Calculated properties

compound; space group; functional; result
Co3HoB2; P6/mmm; r2SCAN; "Ho 5d partial density of states at the Fermi level per eV per Ho atom 0.19; Co 3d partial density of states at the Fermi level per eV per Co atom 0.40; B 2p partial density of states at the Fermi level per eV per B atom 0.18"
Al2ZnY2; C2/m; r2SCAN; "Y 4d partial density of states at the Fermi level per eV per Y atom 0.70; Zn 3d partial density of states at the Fermi level per eV per Zn atom 0.012; Al 3p partial density of states at the Fermi level per eV per Al atom 0.25"
Ir3Ni3Zr2; Pmmm; r2SCAN; "Zr 4d partial density of states at the Fermi level per eV per Zr atom 0.18; Ni 3d partial density of states at the Fermi level per eV per Ni atom 0.44; Ir 5d partial density of states at the Fermi level per eV per Ir atom 0.52"
Ba6Pt2IBr3; C2/m; r2SCAN+rVV10; "Ba 5d partial density of states at the Fermi level per eV per Ba atom 0.60; Pt 5d partial density of states at the Fermi level per eV per Pt atom 0.039; I 5p partial density of states at the Fermi level per eV per I atom 0.023; Br 4p partial density of states at the Fermi level per eV per Br atom 0.048"
Ag5CuMg2; Pbam; r2SCAN; "Cu 3d partial density of states at the Fermi level per eV per Cu atom 0.083; Ag 4d partial density of states at the Fermi level per eV per Ag atom 0.040"
cubic SnNbCo2; -; r2SCAN; "Co 3d partial density of states at the Fermi level per eV per Co atom 0.12; Nb 4d partial density of states at the Fermi level per eV per Nb atom 1.01; Sn 5s partial density of states at the Fermi level per eV per Sn atom 0.006; Sn 5p partial density of states at the Fermi level per eV per Sn atom 0.067"
AuCu2Pt3; Fddd; r2SCAN; "Pt 5d partial density of states at the Fermi level per eV per Pt atom 0.61; Cu 3d partial density of states at the Fermi level per eV per Cu atom 0.11; Au 5d partial density of states at the Fermi level per eV per Au atom 0.10"
CoHfAs; Pnma; r2SCAN; "Hf 5d partial density of states at the Fermi level per eV per Hf atom 0.081; Co 3d partial density of states at the Fermi level per eV per Co atom 0.20; As 4s partial density of states at the Fermi level per eV per As atom 0.001; As 4p partial density of states at the Fermi level per eV per As atom 0.021"